* LiUO2(BO3) [P21/c]: r2SCAN meta-GGA elastic constant C11 74.1 GPa, elastic constant C12 45.5 GPa, elastic constant C13 41.5 GPa, elastic constant C22 121 GPa, elastic constant C23 38.7 GPa, elastic constant C33 219 GPa
* Be₂SiO₄ [I4̄2d], temperature: 300, grain: 20: Boltzmann equation in r2SCAN directionally averaged lattice thermal conductivity κL at 300 K from the r2SCAN phonon BTE 85.17 W/m·K, smallest principal value of the lattice thermal conductivity tensor at 300 K from the Boltzmann transport equation with r²SCAN 84.28 W/m·K, anisotropy factor κ_lat(max)/κ_lat(min) at T = 300 K from the BTE with the r2SCAN meta-GGA 1.02, ⟨Γ/ω⟩ (phonon BTE, r2SCAN, 300 K) 0.31 %, fraction of the phonon thermal conductivity carried by interband tunneling at 300 K (r2SCAN BTE) 0.73 %, average lattice thermal conductivity at 300 K for a grain size of 20 nm (r2SCAN) 18.1 W/m·K
* NpGe₂F₈ [C2/m]: r2SCAN+rVV10 hole effective density of states (Nv) at 300 K 1.2e+21 cm^-3, energy separation to the next valence band of the same spin 0.05 eV, energy separation between the spin-up and spin-down valence-band maxima 0.18 eV
* V4Ga2CN [P-3m1]: r2SCAN meta-GGA magnetic moment 0.00 μB per atom